Calculated properties

hybrid DFT (HSE06) run on RbLiZnF6 (P312, no. 149), +1.5% uniaxial strain along [0001] (remark: without LO-TO splitting) finished: highest optical phonon frequency at Γ = 472 cm-1
r2SCAN+rVV10 shifted to the HSE06 gap run on Na2TeI6 (R-3) finished: calculated energy difference ΔE (absorption onset minus band gap) = 0.10 eV, photon energy hν at the 10 per micron onset of direct absorption = 2.72 eV, absorption coefficient at 589 nm from direct transitions = 0.00 per μm, ideal PCE at 0.5 μm absorber thickness (direct transitions only) = 8.8 %
DFT (r2SCAN) run on AgNO3 (R3m) finished: effective mass of holes in the a–b plane = 1.8 mₑ, m_h* (∥ c) = 12 mₑ
DFT (r2SCAN) run on Mg2ScV3N6 (C2/m, no. 12) finished: ρ_calc = 4.84 g cm⁻³, energy relative to competing phases = 41 meV per atom, E_coh per atom = 5.54 eV atom⁻¹, electronic density of states at the Fermi level N(E_F) = 0.22 per eV per atom